First-principles data

formula & space group & functional & volume of the conventional unit cell [Å³] & number of formula units Z \\
\hline
Y3PSb2 & I4/mmm & PET-OMAD-S (machine-learned potential) & 316.7 & 2 \\